## GeMoO4 [C2/m, No. 12], temperature: 300
Boltzmann equation in r2SCAN results
average phonon broadening relative to mode frequency at 300 K from the BTE with the r2SCAN functional: 0.81 %
wave-like tunneling fraction of the lattice thermal conductivity at 300 K from the Boltzmann transport equation with r2SCAN: 1.50 %